SrMgRhCu [R3m, No. 160] / r²SCAN / modulus of elasticity in shear 24.5 GPa / Young's modulus (Y) 63.3 GPa / transverse contraction ratio 0.29 / ρ_calc 5.11 g/cc / K 48.7 GPa / elastic anisotropy index Aᵁ 0.99
La2CuSi2 [C2/m, No. 12] / r²SCAN / modulus of elasticity in shear 42.9 GPa / Young's modulus (Y) 103 GPa / transverse contraction ratio 0.20 / ρ_calc 5.73 g/cc / K 55.0 GPa / elastic anisotropy index Aᵁ 0.55
La3SnO3 [C2/m, No. 12] / r²SCAN / modulus of elasticity in shear 34.2 GPa / Young's modulus (Y) 90.1 GPa / transverse contraction ratio 0.32 / ρ_calc 6.13 g/cc / K 80.4 GPa / elastic anisotropy index Aᵁ 0.37
NaSr4Sb3O12 [P21/c, No. 14] / r²SCAN / modulus of elasticity in shear 66.9 GPa / Young's modulus (Y) 170 GPa / transverse contraction ratio 0.27 / ρ_calc 5.78 g/cc / K 124 GPa / elastic anisotropy index Aᵁ 0.05 [measured: NaSr4Sb3O12 (cubic): density 5.52 g/cm³]
InVF3 [C2/m, No. 12] / r2SCAN+U+rVV10 / modulus of elasticity in shear 11.5 GPa / Young's modulus (Y) 29.5 GPa / transverse contraction ratio 0.29 / ρ_calc 4.46 g/cc / K 16.0 GPa / elastic anisotropy index Aᵁ 5.6
V5W2Mo5 [C2/m, No. 12] / r²SCAN / modulus of elasticity in shear 87.4 GPa / Young's modulus (Y) 235 GPa / transverse contraction ratio 0.34 / ρ_calc 10.4 g/cc / K 248 GPa / elastic anisotropy index Aᵁ 0.61
CsY3Sb2Te2 [R-3m, No. 166] / r2SCAN+rVV10 / modulus of elasticity in shear 27 GPa / Young's modulus (Y) 68 GPa
CsTe2O6 [Fd-3m, No. 227] / r²SCAN / modulus of elasticity in shear 60.6 GPa / Young's modulus (Y) 156 GPa / transverse contraction ratio 0.28 / ρ_calc 5.64 g/cc / K 120 GPa / elastic anisotropy index Aᵁ 0.09
Ca4In3Ge [P4/mmm, No. 123] / r²SCAN / modulus of elasticity in shear 19.4 GPa / Young's modulus (Y) 50.0 GPa / transverse contraction ratio 0.29 / ρ_calc 4.42 g/cc / K 39.8 GPa / elastic anisotropy index Aᵁ 4.6
Cs2AgI3 [Pnma, No. 62] / r2SCAN+rVV10 / modulus of elasticity in shear 6 GPa / Young's modulus (Y) 15 GPa
Y2MgPdO6 [P21/c] / r²SCAN / modulus of elasticity in shear 83.7 GPa / Young's modulus (Y) 217 GPa / transverse contraction ratio 0.29 / ρ_calc 5.90 g/cc / K 175 GPa / elastic anisotropy index Aᵁ 0.17
C22H24Er2O16 [P-1] / r2SCAN+rVV10 / modulus of elasticity in shear 10.8 GPa / Young's modulus (Y) 29.3 GPa / transverse contraction ratio 0.35 / ρ_calc 2.41 g/cc / K 30.3 GPa / elastic anisotropy index Aᵁ 5.3
melilite-type barium magnesium disilicate / r²SCAN / modulus of elasticity in shear 44 GPa / Young's modulus (Y) 113 GPa
Nd2Ta2O7Cl2 [C2/m, No. 12] / r²SCAN / modulus of elasticity in shear 63.6 GPa / Young's modulus (Y) 166 GPa / transverse contraction ratio 0.30 / ρ_calc 7.23 g/cc / K 135 GPa / elastic anisotropy index Aᵁ 0.83
C12H10Cl2HgN4O2 [P2/c, No. 13] / r2SCAN+rVV10 / modulus of elasticity in shear 8.6 GPa / Young's modulus (Y) 22.3 GPa / transverse contraction ratio 0.29 / ρ_calc 2.47 g/cc / K 16.4 GPa / elastic anisotropy index Aᵁ 2.0
ScMg2Au4Al [R-3m, No. 166] / r²SCAN / modulus of elasticity in shear 37.1 GPa / Young's modulus (Y) 99.7 GPa / transverse contraction ratio 0.35 / ρ_calc 10.7 g/cc / K 107 GPa / elastic anisotropy index Aᵁ 0.52